Calculated properties

When the (10-10) Os$_{2}$U surface in P6$_{3}$/mmc (film thickness 4.7 Å) is calculated with BEEF-vdW, the WF is 3.88 eV.
We ran HSE06+SOC on the In$_{0.25}$Al$_{0.75}$P/AlAs$_{0.1875}$P$_{0.8125}$ heterojunction, (110) orientation, at the in-plane lattice constant of GaAs and found that its E$_{c}$(AlAs$_{0.1875}$P$_{0.8125}$) - E$_{c}$(In$_{0.25}$Al$_{0.75}$P) is -0.136 eV, its E$_{v}$(In$_{0.25}$Al$_{0.75}$P) - E$_{v}$(AlAs$_{0.1875}$P$_{0.8125}$) is -0.020 eV, its calculated band gap E$_{g}$ of In$_{0.25}$Al$_{0.75}$P is 2.154 eV and its calculated band gap E$_{g}$ of AlAs$_{0.1875}$P$_{0.8125}$ is 1.998 eV.
When the (001) ZrAl3-type InPd$_{3}$ surface (outermost layer 2 Pd, subsurface PdIn and, on the other side, outermost layer PdIn, subsurface 2 Pd) is calculated with r²SCAN, the averaged surface energy E$_{surf}$ is 1.59 J m⁻² and the mean tensile surface stress τ (in-plane average) is 2.4 N/m.
We ran r²SCAN on Sn$_{3}$Si$_{3}$C$_{8}$ in R3m and found that its formation energy is 0.67 eV per atom.
We ran r²SCAN on tetragonal spinel Cu$_{2}$GeO$_{4}$ and found that its mean force-constant self-term for Cu is 231 N/m, its mean force-constant self-term for Ge is 506 N/m and its mean force-constant self-term for O is 243 N/m.
When Ga vacancy in InGa2As3 in Cc (site 4a at 0.5 0.25 -0.0) is calculated with r2SCAN+rVV10 with HSE06 band edges, the emission FWHM at room temperature for hole capture in charge state 0 is 0.30 eV.
We ran r²SCAN on AlRhZr in P-62m and found that its ħω_p is 3.33 eV, its Fermi-surface rms average of v$_{F}$ is 3.66 ×10⁵ m/s, its ρ$_{0λ}$ product is 18.0 ×10⁻¹⁶ Ω m², its minimum plasma frequency is 2.50 eV, its maximum plasma frequency is 4.56 eV and its resistivity–mean free path product along the best axis is 10.6 ×10⁻¹⁶ Ω m².
We ran r²SCAN on Pd$_{4}$La$_{2}$GeSi$_{3}$ in P-4m2 and found that its Ge quadrupolar coupling constant C$_{Q}$ (absolute value) is 51.7 MHz and its max. NQR freq. (Ge) is 8.62 MHz.
When RhRu$_{5}$Ta$_{2}$ in Amm2 is calculated with HSE06, the volume is 14.3 Å3/atom.
When Sn$_{3}$CuY in Pbcm is calculated with r²SCAN, the V$_{zz}$ at the Y nucleus is 1.26 ×10²¹ V/m², the Y-site field-gradient asymmetry parameter is 0.08, the V$_{zz}$ at the Cu nucleus is 1.35 ×10²¹ V/m², the Cu-site field-gradient asymmetry parameter is 0.49, the Cu quadrupolar coupling constant C$_{Q}$ (absolute value) is 7.21 MHz and the max. NQR freq. (Cu) is 3.74 MHz.
We ran r²SCAN on Al$_{4}$NPSb$_{2}$ in Pm and found that its ρ is 3.891 g/cm3, its mean nearest-neighbour distance is 2.223 Å, its a is 6.371 Å, its unit cell dimension b is 3.886 Å, its c-axis length is 6.834 Å and its β (conventional cell) is 90.56 deg.
We ran r2SCAN+SOC on Ga3AsTe2Se in Cm (remark: The undoped crystal's own electrons and holes change the coefficient by 10 μV/K or more up to 10¹⁸ per cm³ at 900 K, and the second set's often at heavier doping and lower temperature too. Those values hang on the gap, and on giving electrons and holes the same relaxation time. r2SCAN usually makes a gap too narrow. HSE06 gives these bands a gap of 1.31 eV) and found that its intrinsic thermopower along the most conductive direction at 600 K is -114 uV/K, its intrinsic thermopower along the most conductive direction at 900 K is -108 uV/K, its zero-doping Seebeck coefficient at 600 K in the second most conductive principal direction is -685 uV/K, its zero-doping Seebeck coefficient at 900 K in the second most conductive principal direction is -522 uV/K, its intrinsic S at T = 600 K along the principal axis with the smallest σ is -746 uV/K and its intrinsic S at T = 900 K along the principal axis with the smallest σ is -543 uV/K.
When HgVBr2 in P2/c, monoclinic is calculated with r2SCAN+U+rVV10, the average Bader charge of Hg is 0.01 e, the average Bader charge of V is 1.33 e and the average Bader charge of Br is -0.67 e.
When stannite-type CdCu$_{2}$GeTe$_{4}$ (under uniaxial strain of -0.8% in the [001] direction) is calculated with PET-OMat-S+D3(BJ) (machine-learned potential), the volume is 28.1 Å3/atom.
We ran r²SCAN on AgPdCa$_{3}$ in P2$_{1}$/c and found that its resistivity–mean free path product along the worst axis is 32.8 ×10⁻¹⁶ Ω m².
When spinel Co$_{3}$O$_{4}$ is calculated with r2SCAN+U, the total magnetic moment per atom is 0.00 μB/atom.
We ran r2SCAN+rVV10 with HSE06 band edges on a Fe dopant on a Zn site in BeZn$_{3}$Te$_{4}$ in I-42m (Wyck. 2a, frac. coords. 0 0 0) and found that its transition level ε(+1/0) measured from the VBM is 0.26 eV, its donor ionization energy (+1/0) is 2.52 eV, its acceptor ionization energy (0/-1) is 1.56 eV and its transition level ε(0/-1) measured down from the CBM is 1.23 eV.
When the (311) Ir$_{2}$FeMg surface in Fm-3m is calculated with r²SCAN, the specific surface energy is 2.45 J m⁻².
When MnAt$_{2}$O$_{6}$ in P2$_{1}$ is calculated with r2SCAN+U, the electron density-of-states effective mass is 4.2 mₑ, the effective density of states in the conduction band at room temperature is 2.2e+20 cm^-3, the gap to the next-higher conduction band in the same spin channel is 0.01 eV, the m$_{h}$ is 2.4 mₑ, the hole density-of-states effective mass is 4.7 mₑ and the valence-band effective DOS at room temperature is 2.6e+20 cm^-3.
We ran r2SCAN+rVV10 on InSc$_{2}$Te$_{4}$ in Cmcm and found that its average Bader charge of Sc is 1.68 e, its average Bader charge of In is 0.76 e and its average Bader charge of Te is -1.03 e.
When Ni$_{7}$Ge in Fm-3m is calculated with PBEsol (remark: without LO-TO splitting), the ω$_{max}$(Γ) is 316 cm-1.
We ran PBEsol on Hf4InGaC2 in P-3m1 (3 + 3 superlattice) and found that its calculated VBM–CBM gap is 0.00 eV.
We ran r2SCAN with hybrid band edges on the a-Hf$_{0.8}$Be$_{0.2}$O$_{1.8}$–Si interface (remark: a learned potential made the glass; this method failed its lab check) and found that its electron injection barrier is 1.493 eV and its hole injection barrier is 3.652 eV.
We ran r2SCAN with HSE06 band edges on a vacancy on the O sublattice in BaSi$_{4}$O$_{9}$ in P-6c2 (position 12l, fractional coordinates 0.11, 0.44, 0.11, optimal growth conditions for incorporating the defect) (remark: further charges may be stable) and found that its E$_{form}$ (E$_{F}$ at midgap) is 1.52 eV.
When the (110) Hg$_{3}$MgSe$_{4}$ surface in I-42m (outermost layer MgHgSe$_{2}$, subsurface Hg$_{2}$Se$_{2}$, from the bulk band edges) is calculated with HSE06, the E$_{vac}$ − E$_{CBM}$ is 5.18 eV.
We ran r2SCAN+rVV10 on KCsBr$_{2}$F$_{2}$ in I4mm and found that its energy spacing of the two uppermost valence bands is 0.06 eV.
When Rh$_{4}$La$_{2}$LiAs$_{3}$ in P-4m2 is calculated with r²SCAN, the La quadrupolar coupling constant C$_{Q}$ (absolute value) is 27.7 MHz and the max. NQR freq. (La) is 5.93 MHz.
We ran PBEsol on AuCu$_{3}$S$_{2}$ in R32 and found that its bulk modulus is 71 GPa.
We ran r2SCAN+SOC on C15 HfFe2 in Fd-3m and found that its orbital moment per Hf atom (M ∥ a) is -0.034 μ_B and its orbital moment per Fe atom (M ∥ a) is 0.046 μ_B.
We ran r²SCAN on Al$_{3}$ZnLa$_{3}$Ge$_{2}$ in P-62m and found that its V$_{zz}$ at the Ge nucleus is -12.7 ×10²¹ V/m², its Ge-site field-gradient asymmetry parameter is 0.00, its Ge quadrupolar coupling constant C$_{Q}$ (absolute value) is 60.3 MHz and its max. NQR freq. (Ge) is 10.0 MHz.
We ran HSE06 on Cs2Tl2PdSn2Te9 in P42/mcm and found that its calculated fundamental gap including spin–orbit effects is 1.15 eV.
We ran r²SCAN on CoLaGe in P4/nmm and found that its V$_{zz}$ at the La nucleus is 4.17 ×10²¹ V/m², its La-site field-gradient asymmetry parameter is 0.12, its La quadrupolar coupling constant C$_{Q}$ (absolute value) is 20.8 MHz, its max. NQR freq. (La) is 4.44 MHz, its V$_{zz}$ at the Co nucleus is -2.46 ×10²¹ V/m² and its Co-site field-gradient asymmetry parameter is 0.56.